Calculated properties

formula & symmetry & system & method & remark & result \\
\hline
Al1 Mn1 Pt2 & P4/mmm & - & DFT-r2SCAN & - & states at Fermi level with spin-orbit coupling 0.19 per eV per atom; cohesive energy with spin-orbit coupling 5.17 eV/atom \\
Co1 Fe1 Pd1 Pt1 & I-4m2 & - & DFT-r2SCAN & - & nearest neighbours (Co–Pd) 2.66 Å; nearest neighbours (Fe–Pd) 2.66 Å; nearest neighbours (Fe–Pt) 2.66 Å \\
C3 Ti2 V2 & C2/m & (010) surface plane, film 7.5 angstroms in thickness & DFT (LDA) & - & work function 3.68 eV \\
C16H20Gd2O20S2 & P-1 & - & r²SCAN+rVV10 shifted to the HSE06 gap & - & refractive index at long wavelengths 1.71; electronic permittivity 2.93; refractive index at 589 nm 1.74; birefringence at long wavelengths 0.174; birefringence at 589 nm 0.197; Abbe number 32 \\
C6H8Cl2CuN2 & C2/m & - & r²SCAN+rVV10 & - & hole mass (along b) 5.6 m_e \\
Fe1 Si1 Zr1 & Pnma & - & DFT-r2SCAN & - & mean Bader basin volume (Zr) 13.9 Å³; mean Bader basin volume (Fe) 13.8 Å³; mean Bader basin volume (Si) 18.5 Å³ \\
Hf2 Mg1 Zn6 & P6/mmm & - & DFT-r2SCAN & - & electrons per atom (filled shells, Hf 5d) 3.8; band centre from the Fermi level (filled shells, Hf 5d) -2.03 eV; electrons per atom (filled shells, Zn 3d) 9.9; band centre from the Fermi level (filled shells, Zn 3d) -7.49 eV \\
Ga1 Rh1 Ru1 Zr1 & F-43m & (110) surface plane, film 6.6 angstroms in thickness & SCAN+rVV10 & - & density of states within about 0.2 eV of the Fermi level 0.648 states/eV per atom \\
Sn6SSe3Te2 & P3m1 & - & DFT-r2SCAN & - & formation energy -0.35 eV per atom \\
Mo1 O8 Sc1 Sr4 & P2/m & - & r²SCAN+U & - & nearest neighbours (Mo–O) 1.93 Å; nearest neighbours (Sc–O) 2.06 Å; nearest neighbours (Sr–O) 2.39 Å \\
tellurium(IV) fluoride & P212121 & - & r²SCAN and r²SCAN+rVV10 & signs depend on the cell's orientation & electrons' part of the Pockels coefficient (r63) 0.39 pm/V; electrons' part of the Pockels coefficient (r52) 0.42 pm/V; electrons' part of the Pockels coefficient (r41) 0.36 pm/V \\
Ca1 H1 N1 O1 Sr2 & Pnma & - & DFT-HSE06 & - & theoretical band gap 3.12 eV \\
Ba1 Pt2 Y1 & P4/mmm & - & HSEsol+SOC & - & volume 23.6 Å³ per atom \\
cubic NaBr (100) on a tetragonal CdZnTe2 (001) [zincblende (100)] substrate & - & - & r²SCAN+rVV10 with HSE06 band edges & - & valence offset (film less substrate) -2.81 eV; conduction offset (film less substrate) 1.00 eV \\
Hf1 O8 Si1 Zr2 & I-42m & under 5 GPa & rVV10 & - & theoretical smallest direct gap 4.531 eV \\
dipotassium trithionate & Pnma & - & diffusion Monte Carlo on cohesion (with LDA's fixed nodes) & - & cohesive energy by diffusion Monte Carlo 3.99 eV per atom \\
Ca2AuBi & P4/mmm & - & r²SCAN+rVV10 & - & field gradient Vzz (Ca) -0.47 ×10²¹ V/m²; field gradient's asymmetry (Ca) 0.00; quadrupole coupling size (Ca) 0.464 MHz; highest NQR line (Ca) 0.099 MHz; field gradient Vzz (Bi) -34.3 ×10²¹ V/m²; field gradient's asymmetry (Bi) 0.00 \\
ScxHf1−xCoGe (x = 0.75) & Pnma & random substitutional alloy & DFT-r2SCAN & - & mixing energy 2.3 meV/atom; interaction parameter 0.037 eV per shared site; net spin moment 0.10 μB/atom; density 7.59 g/cm³; volume above Vegard's law -0.1 % \\
Mn1 Pd4 Pt1 & C2/m & - & PBEsol+SOC & not the ground state & density of states within about 0.4 eV of the Fermi level 1.104 states/eV per atom; largest spin moment on one atom 3.900 μB; largest orbital moment on one atom, in size 0.026 μB \\
orthorhombic nickel monogermanide & - & neutral nickel vacancy, Ni-rich & DFT-r2SCAN & - & unrelaxed formation energy 1.49 eV; change of net moment 0.0 μB \\
Ag4 La1 Y1 & Cmmm & - & DFT-r2SCAN & - & elastic constant (C44) 22.4 GPa; elastic constant (C55) 13.2 GPa; elastic constant (C66) 18.1 GPa \\
Li2 Si1 Te4 Zn1 & I-4 & - & r²SCAN+rVV10 & - & field gradient Vzz (Te) 46.9 ×10²¹ V/m²; field gradient's asymmetry (Te) 0.56 \\
Ag7 Sb1 & Fm-3m & - & DFT-r2SCAN & - & field gradient Vzz (Sb) 0.00 ×10²¹ V/m² \\
Co1 Mg30 Nb1 O32 & P4/mmm & - & DFT-HSE06 & - & sizes of the largest moments within atomic spheres (Co) 1.87 μB; sizes of the largest moments within atomic spheres (Nb) 0.97 μB \\
Mo4 O24 P5 & Cc & - & r²SCAN+U & - & effective density of valence states at 300 K 6.7e+20 per cm³; distance to the next valence band of its spin 0.00 eV; distance to the valence top of the other spin 1.22 eV \\
SrCu2Al9 & I41/amd & - & DFT-r2SCAN & - & unscreened plasma energy of free electrons 4.48 eV; least unscreened plasma energy over polarisations 3.78 eV; lowest plasmon 14.62 eV; plasmonic quality −ε1/ε2 at 633 nm 1.0; sunlight absorbed by an opaque piece 21 %; daylight through a 10 nm film 14 % \\
Ta4Mo3 & R3m & (11-20) surface, 6.8 Å film & DFT-PBEsol & - & work function 4.75 eV \\
C4O2S4 & P21/c & - & HISS & - & mean electron effective mass 1.74 electron masses \\
Ba2MgAg3Ga4 & P-4m2 & - & DFT-r2SCAN & - & field gradient Vzz (Ba) 4.01 ×10²¹ V/m²; field gradient's asymmetry (Ba) 0.21; quadrupole coupling size (Ba) 22.9 MHz; highest NQR line (Ba) 11.5 MHz; field gradient Vzz (Mg) -0.03 ×10²¹ V/m² \\
Ag6TeS2 & C2/c & - & r²SCAN shifted to the HSE06 gap & - & theoretical onset above band gap 0.24 eV; onset of direct absorption at 10 per μm 2.00 eV; direct absorption at 589 nm 17 per μm; efficiency of an ideal solar cell 0.5 μm thick by direct absorption 23.9 % \\
O5 Pb1 Ti2 & Pmmn & under 6 GPa & DFT-PBEsol & - & lowest optical phonon at the zone centre (negative if imaginary) 31.77 cm⁻¹; mean electronic relative permittivity 6.730; long-wavelength refractive index (mean over directions) 2.594 \\
Sc3CNS & P-3m1 & - & DFT-r2SCAN & - & field gradient Vzz (S) 2.60 ×10²¹ V/m²; field gradient's asymmetry (S) 0.00; quadrupole coupling size (S) 4.36 MHz; highest NQR line (S) 2.18 MHz \\